MS2 run on Sr2SH2 [I4/mmm] finished: formation energy per atom = -1.25 eV per atom
optPBE-vdW run on BeMg2Zn2SeTe4 [Cm] (remark: doubtful: it includes the strain energy of another functional's geometry) finished: formation energy per atom = -0.66 eV per atom
PET-OMat-S (machine-learned potential) run on rhombohedral Li3CuCl4 [R3m] finished: formation energy per atom = -1.62 eV per atom
r2SCAN run on LaPd4Al8 [I4/mmm] finished: formation energy per atom = -0.74 eV per atom
r2SCAN run on tetragonal Zr5Fe3 [P4/mmm] finished: formation energy per atom = 0.00 eV per atom
r2SCAN run on orthorhombic Na3Am2(BO3)3 [Amm2] finished: formation energy per atom = -2.68 eV per atom
BEEF-vdW run on tetragonal Nb5MnRh4 [P4/mmm] (remark: doubtful: it includes the strain energy of another functional's geometry) finished: formation energy per atom = -0.32 eV per atom
SCAN run on TiNbN2 [Pmma] finished: formation energy per atom = -1.51 eV per atom
SCAN run on cubic Sc3Os4Sn [Im-3m] finished: formation energy per atom = -0.31 eV per atom
HSE06 run on monoclinic Sn5S2SeTe2 [C2/m] (remark: doubtful: it includes the strain energy of another functional's geometry) finished: formation energy per atom = -0.30 eV per atom
r2SCAN run on monoclinic Ba2SrAl2O6 [C2/m] finished: formation energy per atom = -2.95 eV per atom
r2SCAN run on rhombohedral Ca4SnBi4 [R3m] finished: formation energy per atom = -0.76 eV per atom
rev-vdW-DF2 run on trigonal HfTaNbC3 [P3m1] (remark: doubtful: it includes the strain energy of another functional's geometry) finished: formation energy per atom = -0.80 eV per atom
r2SCAN+rVV10 run on C26H20N2S6 [P-1] finished: formation energy per atom = 0.01 eV per atom
r2SCAN run on orthorhombic Ca2Pd3Al9 [Cmcm] finished: formation energy per atom = -0.66 eV per atom
rev-vdW-DF2 run on monoclinic ordered Hf0.25Zr0.75Ge [Cm] (remark: doubtful: it includes the strain energy of another functional's geometry) finished: formation energy per atom = -0.74 eV per atom
PBEsol run on tetragonal CaLaAg [I4mm] finished: formation energy per atom = -0.13 eV per atom
r2SCAN+rVV10 run on monoclinic RbGeP [Cm] finished: formation energy per atom = -0.30 eV per atom
WC run on Heusler MnNi2Sb [Fm-3m] (remark: doubtful: it includes the strain energy of another functional's geometry) finished: formation energy per atom = -0.04 eV per atom
SevenNet-l3i5 (machine-learned potential) run on KGaSiSeS3 [P1] finished: formation energy per atom = -0.83 eV per atom
revPBE run on chalcopyrite AgFeSe2 finished: formation energy per atom = -0.18 eV per atom
r2SCAN run on Li2ZnCl4 [Pnma] finished: formation energy per atom = -1.78 eV per atom
r2SCAN run on monoclinic Ba2GaSn [P2_1/m] finished: formation energy per atom = -0.68 eV per atom
r2SCAN run on orthorhombic WRuB [Pnma] finished: formation energy per atom = -0.23 eV per atom